Computed values

At the r²SCAN level, AcBi (Fm-3m, no. 225) shows a net magnetic moment μ of 0.0 μ_B/atom.
At the r²SCAN level, VSbO4 (I4_1md, no. 109) (calculated at 600 K) shows a phonon thermal conductivity in the a direction inside one 100 nm grain of 8.2 W/m·K, a phonon thermal conductivity in the b direction inside one 100 nm grain of 8.2 W/m·K and a κL ∥ c (within one 100 nm grain) of 9.2 W/m·K.
According to r²SCAN, InGe2TaO8 (I-4m2, no. 119) has an electron effective mass m* of 0.38 m₀.
According to r2SCAN with HSE06 band edges, N at the O position (N_O) in CaAl2O4 (P2_1/c, no. 14) (4e (0.21, 0.07, 0.04), under optimal growth conditions for forming this defect) has a defect formation energy at mid-gap of 2.32 eV.
At the r2SCAN+rVV10 shifted to the HSE06 gap level, Rb3Bi2InS6 (C2/m) shows a calculated onset–gap separation (E_onset − E_gap) of 0.56 eV, a threshold energy for direct absorption of 10 per micrometer of 3.16 eV, a direct absorption coefficient at 589 nm of 0.00 per μm and an ideal solar cell efficiency for a 0.5 μm thick absorber with direct absorption only of 4.4 %.
At the rSCAN level, Hf4Ir3Rh3 (Cmmm, no. 65) (1/1 SL) (remark: doubtful: it includes the strain energy of another functional's geometry) shows a heat of formation of -0.9 eV atom⁻¹.
According to r2SCAN + SOC, KInSnCl6 (P312, no. 149) has a valence-band spin-splitting energy of 9 meV and a CB spin splitting of 0.00 meV.
At the HSE06 level, RbCr5O8 (C2/m, no. 12) shows a calculated minimum vertical gap between the valence and conduction bands of 4.37 eV.
At the r2SCAN+U level, Tutton's salt Rb2Cr(SO4)2·6H2O shows a local magnetic moment on Cr of 3.17 μB.
According to MACE-MPA-0 (machine-learned potential), Nd2Ir3Pt (R-3m, no. 166) has a volume of 19 Å^3/atom.
According to HSE06, Sm2Zn(SO4)2(TeO3)2 (P-1, no. 2) (remark: 4f levels left out) has a calculated minimum vertical gap between the valence and conduction bands of 6.00 eV and a calculated SOC-corrected band gap of 5.80 eV.
According to HSE06, ZnTl2SnP4 (I-42m) has a volume of 25 Å^3/atom.
At the r2SCAN+rVV10 level, Sr2MnInSe5 (Cmc21) shows a mean Sr Bader volume of 19.5 Å3, a mean Mn Bader volume of 12.7 Å3, a mean In Bader volume of 19.4 Å3 and a mean Se Bader volume of 33.5 Å3.
At the PBEsol level, Cu2ZnSnSe3Te (Cm, no. 8) (biaxially strained by +1.2% in the (001) plane) (remark: without LO-TO splitting) shows a maximum zone-center phonon frequency (no LO-TO splitting) of 212 cm⁻¹.
According to optB88-vdW, ZrHf2SSe5 (P3m1, no. 156) (under 1.5 GPa pressure) has a calculated Eg of 0.3 eV.
According to r²SCAN, RbIO3 (R3m, no. 160) has an ω_max of 807 cm⁻¹, a frequency of the highest longitudinal optical (LO) mode at the Γ point of 807 cm⁻¹, a phonon band center of 273 cm⁻¹, an equivalent Debye temperature for the first phonon frequency moment of 524 K, a width of the largest phonon bandgap of 343 cm⁻¹ and a zero-point energy of 50.8 meV atom⁻¹.